{"compound": "CsPN2", "space_group": "Fd-3m", "method": "LDA", "unit cell volume (32 atoms) [Å³]": 431.2, "volume per atom [Å³]": 13.48}
{"compound": "GaIn8Pt3", "space_group": "Pm-3m", "method": "r2SCAN", "unit cell volume (Z = 1) [Å³]": 268.0}
{"compound": "BiO12Pb3V3", "space_group": "Cc", "method": "BEEF-vdW", "unit cell volume (76 atoms) [Å³]": 1350}
{"compound": "CoNiPtW", "space_group": "Pmmm", "method": "PET-OMat-S (machine-learned potential)", "unit cell volume [Å³]": 52.43, "number of atoms in the cell": 4}
{"compound": "VW2MoSi8", "space_group": "Cmmm", "method": "PBEsol", "unit cell volume (24 atoms) [Å³]": 316.0}
{"compound": "Co2FeNiZr8", "space_group": "P422", "method": "PBEsol", "unit cell volume [Å³]": 212.7, "number of atoms in the cell": 12, "volume per atom [Å³]": 17.72}
{"compound": "C2HfMo", "space_group": "R-3m", "method": "PBEsol", "unit cell volume (hexagonal axes) [Å³]": 132.5, "number of atoms in the cell": 12}
{"compound": "Ga2S3TeTl2", "space_group": "Pm", "method": "PBEsol", "unit cell volume [Å³]": 194.0, "number of formula units Z": 1}
{"compound": "Fe6NSc2", "space_group": "P4/mmm", "method": "PBEsol", "unit cell volume [Å³]": 104.8, "number of atoms in the cell": 9}
{"compound": "Ge3SiSn2", "space_group": "Cm", "method": "HSE06", "unit cell volume [Å³]": 313.0, "number of atoms in the cell": 12}
{"compound": "Ga15In16IrSb32", "space_group": "Imm2", "method": "r²SCAN+rVV10", "unit cell volume (128 atoms) [Å³]": 4014, "volume per atom [Å³]": 31.36}
{"compound": "Ba2MgF6", "space_group": "P21/c", "method": "r2SCAN", "unit cell volume [Å³]": 306.4, "number of formula units Z": 2}
{"compound": "CMoN3Zr3", "space_group": "P4/mmm", "method": "HSE06", "unit cell volume [Å³]": 92.32, "number of atoms in the cell": 8}
{"compound": "C2SiZr", "space_group": "P3m1", "method": "PET-MAD-S 1.6 (machine-learned potential)", "unit cell volume (Z = 2) [Å³]": 107.0, "volume per atom [Å³]": 13.37}
{"compound": "CaTi2O5", "space_group": "Cmcm", "method": "HSEsol", "unit cell volume (32 atoms) [Å³]": 363.5}
{"compound": "ZrPtS4", "space_group": "P2/c", "method": "rVV10", "remark": "doubtful: it relaxed to a cell whose proportions differ from the given one's by over 8%", "unit cell volume [Å³]": 256.9, "number of formula units Z": 2}
{"compound": "F4MgZn", "space_group": "P-421m", "method": "PBE", "unit cell volume (12 atoms) [Å³]": 141.2}
{"compound": "ScV3O6", "space_group": "R3", "method": "HISS", "unit cell volume (hexagonal axes) [Å³]": 313.0, "number of formula units Z": 3}
{"compound": "bcc tantalum", "method": "PBE", "unit cell volume [Å³]": 36.67, "number of atoms in the cell": 2}
{"compound": "Hf3TaCN3", "space_group": "Pm-3m", "method": "AM05", "unit cell volume [Å³]": 90.86, "number of formula units Z": 1, "volume per atom [Å³]": 11.36}
{"compound": "In2P2Sr", "space_group": "C2/m", "method": "LDA", "unit cell volume [Å³]": 251.6, "number of atoms in the cell": 10, "volume per atom [Å³]": 25.16}
{"compound": "O4RuSb", "space_group": "P2/c", "method": "r2SCAN", "unit cell volume (12 atoms) [Å³]": 134.0, "volume per atom [Å³]": 11.17}
{"compound": "NbTa2W9", "space_group": "Immm", "method": "PBEsol", "unit cell volume (Z = 2) [Å³]": 385.5}
{"compound": "AgAuZn3", "space_group": "Cmcm", "method": "r2SCAN", "unit cell volume [Å³]": 325.6, "number of formula units Z": 4}
{"compound": "CoSiTi", "space_group": "Pnma", "method": "CHGNet 0.3.0 (machine-learned potential)", "unit cell volume (Z = 4) [Å³]": 157.6}
{"compound": "AsClSr2", "space_group": "R-3m", "method": "BEEF-vdW", "unit cell volume (hexagonal axes) [Å³]": 391.4, "number of formula units Z": 3}
{"compound": "rhodium(III) oxide", "space_group": "R-3c", "method": "vdW-DF2", "unit cell volume (hexagonal axes) [Å³]": 349.8, "number of formula units Z": 6}
{"compound": "K2P2Pd", "space_group": "I41/amd", "method": "r²SCAN+rVV10", "unit cell volume (Z = 8) [Å³]": 1041}
{"compound": "Al11Re2W2", "space_group": "P-1", "method": "r2SCAN", "unit cell volume [Å³]": 230.9, "number of formula units Z": 1}
{"compound": "Y2N", "space_group": "P63mc", "method": "PBEsol", "unit cell volume (6 atoms) [Å³]": 122.1, "volume per atom [Å³]": 20.35}
{"compound": "AgCuFr2S4Ti", "space_group": "C222", "method": "PET-MAD-S 1.6+D3(BJ) (machine-learned potential)", "unit cell volume [Å³]": 487.2, "number of atoms in the cell": 18, "volume per atom [Å³]": 27.06}
{"compound": "MgNi2O3", "space_group": "C2/m", "method": "PBEsol", "remark": "doubtful", "unit cell volume (Z = 4) [Å³]": 214.9, "volume per atom [Å³]": 8.953}